CaLaSe2 (space group P4/mmm) by r2SCAN => unit-cell volume (Z = 1) 109.9 Å³, volume per atom 27.48 Å³
Lu₆PdIn₂ (space group P-62m) by PET-OMat-S (machine-learned potential) => volume of the conventional unit cell 235.4 Å³, number of formula units Z 1
HfNi₂Si₂ (space group I4/mmm) by LDA => conventional cell volume 129.4 Å³, number of atoms in the cell 10
Ta₂ReS₂Se₄ (space group P3m1) by r2SCAN+D3(BJ) => conventional cell volume 192.4 Å³, number of atoms in the cell 9
TiO2 (space group I41/amd) by HSE06 => conventional cell volume 287.8 Å³, number of formula units Z 4, volume per atom 23.98 Å³
Ti₂Ag (space group I4/mmm) by PET-MAD (a learned potential that was trained on r2SCAN), at its own relaxed structure and not DFT's => conventional cell volume (6 atoms) 102.7 Å³, volume per atom 17.12 Å³
YHOSe (space group P2₁/m) by r2SCAN => cell volume V (Z = 2) 134.2 Å³
ScCo₂B₂C (space group I4/mmm) by r2SCAN => cell volume 119.4 Å³, number of formula units Z 2